formula	space group	case	method	result
C2H5N4Cl	P2_1	-	r²SCAN+rVV10	bulk over shear modulus 2.32; longitudinal sound speed 3.96 km/s; transverse sound speed 2.07 km/s; mean sound speed 2.32 km/s; Debye temperature 312 K; minimum lattice thermal conductivity 0.92 W/(m K)
MgPb3Sn2Se6	P3m1	+2% uniaxial strain along [11-20]	HSE06	calculated band gap 0.34 eV
YPt4	Imma	-	r2SCAN	interband ε2 (3 eV) 15; interband ε2 (5 eV) 8.1
Ca3Be2(HPO4)2(PO4)2·4H2O	P21/c	-	r2SCAN	field gradient Vzz (Be) 0.121 ×10²¹ V/m²; field gradient's asymmetry (Be) 0.98; quadrupole coupling size (Be) 0.155 MHz; highest NQR line (Be) 0.089 MHz
Ta3Al3C	Fd-3m	-	r2SCAN	mean on site force constant (Ta) 232 N/m; mean on site force constant (Al) 175 N/m; mean on site force constant (C) 260 N/m
ordered HgBr1.5I0.5	Cm	pressurized to 2 GPa	rVV10	lowest optical phonon at the zone centre (negative if imaginary) 20.25 cm⁻¹
Ni2SnTe	P-6m2	-	r2SCAN	unscreened plasma energy of free electrons 4.78 eV; least unscreened plasma energy over polarisations 4.12 eV; lowest plasmon 17.35 eV; sunlight absorbed by an opaque piece 43 %; daylight through a 10 nm film 29 %; width of hyperbolic range 0.00 eV
Hf3ZrCN3	Pm-3m	-	r2SCAN	mean interband ε2 from 800 to 2500 nm 15